Calculated properties

At the r2SCAN meta-GGA level, C2 Ga1 Si1 Ta4 [P6̄m2] shows an E_hull of 57 meV per atom, a cohesive energy (E_coh) of 7.39 eV per atom, a density of states at the Fermi level of 0.32 per eV per atom, a bare electronic specific heat coefficient γ of 6.08 mJ/(mol K²), a mass density of 12.59 g/cm³ and a ΔEf with SOC of -0.569 eV per atom. At the r²SCAN, harmonic, at constant volume level, AgZnInTe₃ (silver zinc indium telluride) [Cm] shows a r²SCAN-calculated harmonic lattice heat capacity Cv at 298 K of 145.8 J/(mol K). According to r2SCAN meta-GGA, the Ni-Ir-Ga compound Ni₉IrGa₂ [P4/mmm] has an E_hull of 17 meV per atom, a cohesive energy (E_coh) of 4.73 eV per atom, a density of states at the Fermi level of 0.91 per eV per atom, a bare electronic specific heat coefficient γ of 25.7 mJ/(mol K²), a mass density of 10.56 g/cm³ and a ΔEf with SOC of -0.176 eV per atom. According to PBEsol+DMFT, Ti7Te [Fm-3m] (at 12 GPa) has an electronic specific heat coefficient of 26.288 mJ/(mol K²). According to PBEsol+DMFT, the Ag-Ni-Al compound Ag₃NiAl₄ [P4/mmm] has an electronic specific heat coefficient of 6.256 mJ/(mol K²). According to r²SCAN+rVV10, Bi4I [C2/m] has an E_hull of 16 meV per atom, a cohesive energy (E_coh) of 2.45 eV per atom, a density of states at the Fermi level of 0.28 per eV per atom, a bare electronic specific heat coefficient γ of 3.30 mJ/(mol K²), a mass density of 8.59 g/cm³ and a ΔEf with SOC of -0.120 eV per atom. According to r2SCAN meta-GGA, SrLaNi2P2 [P-3m1] has an E_hull of 16 meV per atom, a cohesive energy (E_coh) of 4.76 eV per atom, a density of states at the Fermi level of 0.33 per eV per atom, a bare electronic specific heat coefficient γ of 4.68 mJ/(mol K²) and a mass density of 5.76 g/cm³. According to r2SCAN meta-GGA, monoclinic SiP2O7 [P21/c] has an isochoric heat capacity CV at T = 50 K of 10 J/(mol K), an isochoric heat capacity CV at T = 100 K of 40 J/(mol K), an isochoric heat capacity CV at T = 200 K of 101 J/(mol K), an isochoric heat capacity CV at T = 298 K of 143 J/(mol K), an isochoric heat capacity CV at T = 600 K of 206 J/(mol K) and an isochoric heat capacity CV at T = 1000 K of 231 J/(mol K). According to GGA-PBEsol, calcium iron hydride (Ca₂FeH₆) [Fm3̄m] has a min. optical phonon freq. at Γ (imag. as negative) of 213.4 1/cm, an orientation-averaged linear thermal expansion coefficient αL(300 K) of 14.34 ppm/°C, a Grüneisen parameter at 300 K of 1.336, a heat capacity at 300 K under constant pressure of 105.03 J/(mol K) and an entropy at 298.15 K of 96.30 J/(mol K). At the r²SCAN+rVV10, harmonic, at constant volume level, Sn₃As₄ (tin arsenide) [P4̄3m] shows a r²SCAN-calculated harmonic lattice heat capacity Cv at 298 K of 166.6 J/(mol K). At the r2SCAN meta-GGA level, Na₃FeSn₃S₈ (sodium iron tin sulfide) [R3̄m] shows an E_hull of 43 meV per atom, a cohesive energy (E_coh) of 3.54 eV per atom, a density of states at the Fermi level of 0.20 per eV per atom, a bare electronic specific heat coefficient γ of 7.0 mJ/(mol K²), a mass density of 3.72 g/cm³ and a ΔEf with SOC of -0.780 eV per atom. According to PBEsol+DMFT, the Pd-Cu compound Pd₆Cu [C2/m] has an electronic specific heat coefficient of 30.422 mJ/(mol K²). At the r2SCAN meta-GGA level, Al1 Ca2 Ge1 P1 [P2₁/m] shows an isochoric heat capacity CV at T = 50 K of 29.5 J/(mol K), an isochoric heat capacity CV at T = 100 K of 70.5 J/(mol K), an isochoric heat capacity CV at T = 200 K of 104.5 J/(mol K), an isochoric heat capacity CV at T = 298 K of 114.5 J/(mol K), an isochoric heat capacity CV at T = 600 K of 122.0 J/(mol K) and an isochoric heat capacity CV at T = 1000 K of 124.0 J/(mol K). At the PBEsol+DMFT level, TiPtCu2 [Cmcm] shows an electronic specific heat coefficient of 10.716 mJ/(mol K²). According to PBEsol+DMFT at 600 K with a fixed double counting, B1 Fe5 Si2 [I4/mcm] has a magnetic-ion character at the poorer band edge in DMFT, set to 0 if gapless or if a wide band determines the gap of 0.00 % and an electronic heat capacity coefficient by DMFT of 69.6 mJ/(mol K²). At the PBEsol+DMFT level, YMoGe (yttrium molybdenum germanide) [P4/nmm] shows an electronic specific heat coefficient of 7.620 mJ/(mol K²). At the r2SCAN meta-GGA level, the Zr-Fe-Pt compound Zr₅Fe₂Pt [I4/mcm] shows an E_hull of 106 meV per atom, a cohesive energy (E_coh) of 5.72 eV per atom, a density of states at the Fermi level of 1.04 per eV per atom, a bare electronic specific heat coefficient γ of 19.68 mJ/(mol K²), a mass density of 8.31 g/cm³ and a ΔEf with SOC of -0.287 eV per atom. According to r2SCAN meta-GGA, the Sr-Rh-Pt-In compound Sr₂RhPtIn₄ [Amm2] has an E_hull of 0.0 meV per atom, a cohesive energy (E_coh) of 3.74 eV per atom, a density of states at the Fermi level of 0.42 per eV per atom, a bare electronic specific heat coefficient γ of 8.00 mJ/(mol K²), a mass density of 7.94 g/cm³ and a ΔEf with SOC of -0.696 eV per atom. At the first-order quasi-harmonic phonons in HSE06 (with r²SCAN's k-mesh correction) level, ordered AlSb₀.₂₅As₀.₇₅ [P4̄3m] shows a HSE06 direction-averaged linear CTE at 300 K of 4.3 ppm/°C, a HSE06 average coefficient of linear thermal expansion between 300 and 1000 K of 5.1 ppm/°C, a HSE06 Grüneisen parameter γ at 300 K of 0.60, an isochoric temperature derivative of pressure at 300 K from the HSE06 hybrid functional of 0.89 MPa/K, a HSE06 bulk modulus (Reuss average) at 300 K of 68.3 GPa and a constant-pressure heat capacity Cp at 300 K (HSE06) of 44.4 J/(mol K). According to r2SCAN meta-GGA, YbFeGe (ytterbium iron germanide) [C2/m] has an E_hull of 233 meV per atom, a cohesive energy (E_coh) of 3.84 eV per atom, a density of states at the Fermi level of 1.09 per eV per atom, a bare electronic specific heat coefficient γ of 7.68 mJ/(mol K²), a mass density of 8.57 g/cm³ and a ΔEf with SOC of -0.334 eV per atom. According to r2SCAN meta-GGA, Ga27As25N2 [R3m] has an E_hull of 63 meV per atom, a cohesive energy (E_coh) of 3.33 eV per atom, a density of states at the Fermi level of 0.003 per eV per atom, a bare electronic specific heat coefficient γ of 0.32 mJ/(mol K²) and a mass density of 5.36 g/cm³. According to r2SCAN meta-GGA, LaPdPtIn [P63mc] has an E_hull of 10 meV per atom, a cohesive energy (E_coh) of 4.98 eV per atom, a density of states at the Fermi level of 0.49 per eV per atom, a bare electronic specific heat coefficient γ of 4.64 mJ/(mol K²), a mass density of 10.45 g/cm³ and a ΔEf with SOC of -0.938 eV per atom. At the r2SCAN meta-GGA level, the In-Ga-Sn compound InGaSn [Fmmm] shows an E_hull of 130 meV per atom, a cohesive energy (E_coh) of 2.70 eV per atom, a density of states at the Fermi level of 0.42 per eV per atom, a bare electronic specific heat coefficient γ of 2.97 mJ/(mol K²), a mass density of 6.95 g/cm³ and a ΔEf with SOC of 0.132 eV per atom. At the r²SCAN, harmonic level, the Pd-Cd compound PdCd [P4/mmm] shows an upper-to-lower edge frequency ratio of the lowest phonon band gap (r2SCAN, 1 if no gap) of 1, a DFT-r2SCAN zero point energy of 22.1 meV per atom and a phonon entropy at 298 K calculated with r2SCAN of 81.4 J/(mol K).